Computed values

[DFT (PBEsol)] tetragonal Nb7Mo (P4/mmm, no. 123), biaxially strained by -0.75% in the (110) plane: density of states N(E) averaged over approximately EF ± 0.2 eV = 1.231 states/eV per atom, strain-induced change in total energy = 1.213 meV/atom, half-trace of the in-plane stress tensor (compression negative) = -1.370 GPa
[DFT (PBEsol)] orthorhombic Ti3MoC3(001) slab (Cmcm, no. 63), 8.6 Å thick film: density of states N(E) averaged over approximately EF ± 0.2 eV = 0.302 states/eV per atom
[r²SCAN+SOC] MoPt5 (P-62m): density of states N(E) averaged over approximately EF ± 0.2 eV = 1.057 states/eV per atom
[TASK] ZrIrSi (P-62m): density of states N(E) averaged over approximately EF ± 0.2 eV = 0.377 states/eV per atom
[DFT-LDA] tetragonal CoAl3(100) slab (P4_2/mnm, no. 136), 6.2 Å thick film: density of states N(E) averaged over approximately EF ± 0.2 eV = 0.693 states/eV per atom
[DFT (PBEsol)] cubic CdRh2Al (Fm-3m, no. 225), same cell size and shape as CdRh2In: density of states N(E) averaged over approximately EF ± 0.2 eV = 0.380 states/eV per atom, mean carrier speed at the Fermi energy = 5.973 10⁵ m/s
[r2SCAN meta-GGA] Pt3AgCu8, (001)-oriented film, ~13 Å slab cut parallel to the {111} planes of the cubic parent structure (remark: doubtful): density of states N(E) averaged over approximately EF ± 0.2 eV = 0.344 states/eV per atom
[PBEsol+SOC] rhombohedral ThPb (R-3m, no. 166) (remark: doubtful): density of states N(E) averaged over approximately EF ± 0.2 eV = 0.777 states/eV per atom, mean carrier speed at the Fermi energy = 4.661 10⁵ m/s
[DFT (PBEsol)] tetragonal ZrPd5Ga (P4/mmm, no. 123), [001] axis strained by +2%, remaining dimensions unchanged: density of states N(E) averaged over approximately EF ± 0.2 eV = 0.185 states/eV per atom, strain-induced change in total energy = 4.280 meV/atom, uniaxial stress (tension positive) = 4.211 GPa
[mTASK] tetragonal Fe2CoPtNi2 (P4mm, no. 99), -2.4% equibiaxial strain in (110), other strain components zero: density of states N(E) averaged over approximately EF ± 0.2 eV = 0.736 states/eV per atom, spin polarisation in the vicinity of the Fermi level = -65.48 %, largest atomic spin magnetic moment = 3.154 μB
[HSE06 hybrid DFT] tetragonal Zr2Ti2PbSn (I4mm, no. 107): density of states N(E) averaged over approximately EF ± 0.2 eV = 0.822 states/eV per atom
[LDA (VWN)] γ-TiAl (P4/mmm), -0.5% uniaxial strain along [001]: density of states N(E) averaged over approximately EF ± 0.2 eV = 0.935 states/eV per atom, mean carrier speed at the Fermi energy = 3.588 10⁵ m/s
[HSE06 hybrid DFT] PdSb2 (Pnnm): density of states N(E) averaged over approximately EF ± 0.2 eV = 0.320 states/eV per atom
[r2SCAN meta-GGA] rhombohedral Ag2Zn3Al (R-3m, no. 166): density of states N(E) averaged over approximately EF ± 0.2 eV = 0.262 states/eV per atom, Drude plasma energy ħω_p averaged over directions = 6.270 eV, in-plane Drude plasma frequency = 5.891 eV, c-axis unscreened plasma energy = 6.966 eV, ρ × λ (directional average) = 12.85 10⁻¹⁶ Ω m², basal-plane resistivity scaling figure of merit (ρ0λ) = 14.75 10⁻¹⁶ Ω m²
[r2SCAN meta-GGA] Pt2Rh (I4/mmm): density of states N(E) averaged over approximately EF ± 0.2 eV = 1.847 states/eV per atom, mean carrier speed at the Fermi energy = 3.713 10⁵ m/s, Drude plasma energy ħω_p averaged over directions = 8.071 eV, in-plane Drude plasma frequency = 8.140 eV, c-axis unscreened plasma energy = 7.931 eV, ρ × λ (directional average) = 3.560 10⁻¹⁶ Ω m²
[r2SCAN meta-GGA] rhombohedral MgLaPdAg(11-20) slab (R3m, no. 160), 7.0 Å thick film: density of states N(E) averaged over approximately EF ± 0.2 eV = 0.463 states/eV per atom
[SCAN] cubic ZrPdAuPb (F-43m, no. 216): density of states N(E) averaged over approximately EF ± 0.2 eV = 0.369 states/eV per atom, mean carrier speed at the Fermi energy = 7.600 10⁵ m/s
[LAK] hexagonal Sc3RuIr2Al3 (P-62m, no. 189), [0001] axis strained by -3.6%, remaining dimensions unchanged: density of states N(E) averaged over approximately EF ± 0.2 eV = 0.725 states/eV per atom
[r²SCAN+rVV10] tetragonal RePd8 (I4/mmm, no. 139): density of states N(E) averaged over approximately EF ± 0.2 eV = 0.925 states/eV per atom
[vdW-DF-C09] CrSi2-type tantalum digermanide: density of states N(E) averaged over approximately EF ± 0.2 eV = 0.366 states/eV per atom
[AM05] orthorhombic platinum diboride (PtB2) (Pmmn, no. 59): density of states N(E) averaged over approximately EF ± 0.2 eV = 0.314 states/eV per atom
[mBEEF] β1-Cu3Al, uniaxial strain ∥ [001]: +1%: density of states N(E) averaged over approximately EF ± 0.2 eV = 0.254 states/eV per atom, mean carrier speed at the Fermi energy = 12.33 10⁵ m/s
[DFT (PBEsol)] tetragonal BaYIn2 (P4/mmm, no. 123): density of states N(E) averaged over approximately EF ± 0.2 eV = 0.693 states/eV per atom, mean carrier speed at the Fermi energy = 4.202 10⁵ m/s, G_VRH = 19.44 GPa, isotropic Young's modulus in the Voigt–Reuss–Hill (VRH) scheme = 50.42 GPa, c11 = 48.94 GPa, c12 = 40.33 GPa
[r2SCAN meta-GGA] tetragonal CuSiP2 (I-42d, no. 122): density of states N(E) averaged over approximately EF ± 0.2 eV = 0.542 states/eV per atom
[DFT-LDA] trigonal NiPSe (P3m1, no. 156): density of states N(E) averaged over approximately EF ± 0.2 eV = 0.413 states/eV per atom, mean carrier speed at the Fermi energy = 6.833 10⁵ m/s
[vdW-DF2] monoclinic Sn2TiTe6 (C2/m, no. 12): density of states N(E) averaged over approximately EF ± 0.2 eV = 0.796 states/eV per atom
[BEEF-vdW] cubic MgTi4O8(001) slab (F-43m, no. 216), 12.6 Å thick film: density of states N(E) averaged over approximately EF ± 0.2 eV = 0.419 states/eV per atom
[vdW-DF-C09] rhombohedral Mg2Ni3Si (R-3m, no. 166), [0001] axis strained by -3%, remaining dimensions unchanged: density of states N(E) averaged over approximately EF ± 0.2 eV = 0.352 states/eV per atom
[HSE06 hybrid DFT] tetragonal Ba2CoAuN (P4/mmm, no. 123): density of states N(E) averaged over approximately EF ± 0.2 eV = 0.385 states/eV per atom, G_VRH = 31.30 GPa, isotropic Young's modulus in the Voigt–Reuss–Hill (VRH) scheme = 80.83 GPa, c11 = 106.3 GPa, c12 = 30.20 GPa, c13 = 23.87 GPa
[DFT (PBEsol)] TaWTi2C4 (C2/m): density of states N(E) averaged over approximately EF ± 0.2 eV = 0.339 states/eV per atom, G_VRH = 219.7 GPa, isotropic Young's modulus in the Voigt–Reuss–Hill (VRH) scheme = 534.9 GPa, Poisson's ratio (Voigt–Reuss–Hill average) = 0.217, polycrystalline P-wave velocity = 7.674 km s⁻¹, polycrystalline transverse sound velocity = 4.612 km s⁻¹
[HSE06+D3(BJ)] Ni2AsSe2, two-dimensional crystal, two monolayers stacked with a 180° twist, selenium above selenium: density of states N(E) averaged over approximately EF ± 0.2 eV = 0.283 states/eV per atom
[DFT-LDA] hexagonal tin arsenide (SnAs) (P6_3/mmc, no. 194): density of states N(E) averaged over approximately EF ± 0.2 eV = 0.272 states/eV per atom